Simulation summary

With Stillinger-Weber (force field), we obtain for trigonal Hg3SSeTe [P3m1] a unit cell volume of 344.6 Å³ and a number of formula units Z of 2.
Calculations on Sb2Se [P21/m] with r²SCAN+rVV10 yield a unit cell volume (Z = 2) of 175.6 Å³ and a volume per atom of 29.27 Å³.